Simulation summary

formula & space group & theory & result \\
\hline
HfNb2Rh6Zn3 & Immm & PET-OMat-S (machine-learned potential) & unit cell volume 365.0 Å³; number of formula units Z 2 \\
bismuthinite (Bi2S3) & Pnma & optB88-vdW & unit cell volume 512.2 Å³; number of atoms in the cell 20 \\
Ir5Ru3 & P4/mmm & BEEF-vdW & unit cell volume (Z = 1) 114.8 Å³ \\
RhBi3Te & P21/m & r2SCAN+rVV10 & unit cell volume 290.1 Å³; number of atoms in the cell 10 \\
TeS2 & P-3 & r2SCAN+rVV10 & unit cell volume 229.9 Å³; number of atoms in the cell 9 \\
Fe5CoPt6 & Immm & PET-OMat-S (machine-learned potential) & unit cell volume 333.7 Å³; number of formula units Z 2 \\
ZnPd2Ag & Fm-3m & r2SCAN & unit cell volume (16 atoms) 240.7 Å³; volume per atom 15.05 Å³ \\
TaO2I2 & I4/mmm & PBE & unit cell volume 290.8 Å³; number of atoms in the cell 10 \\
AgCu2Bi & Pmmn & r2SCAN & unit cell volume 143.5 Å³; number of formula units Z 2 \\
Ag8GaAl7O16 & P-3m1 & HSE06 & unit cell volume 356.8 Å³; number of formula units Z 1; volume per atom 11.15 Å³ \\
Mg5S2SeTe2 & C2/m & MACE-MPA-0 (machine-learned potential) & unit cell volume 441.1 Å³; number of formula units Z 2 \\
ordered Ta0.25Nb0.75 & Fm-3m & PBE & unit cell volume 291.6 Å³; number of atoms in the cell 16; volume per atom 18.23 Å³ \\
La2CuAlO6 & R-3 & r2SCAN+U & unit cell volume (hexagonal axes, Z = 3) 339.3 Å³ \\
W2VReS8 & Imm2 & r2SCAN+D3(BJ) & unit cell volume 421.7 Å³; number of atoms in the cell 24; volume per atom 17.57 Å³ \\
TaRh & Pmma & N12 & unit cell volume 185.8 Å³; number of formula units Z 6; volume per atom 15.48 Å³ \\
WMoS4 & Cm & GFN1-xTB (tight binding) & unit cell volume 412.4 Å³; number of formula units Z 4; volume per atom 17.18 Å³ \\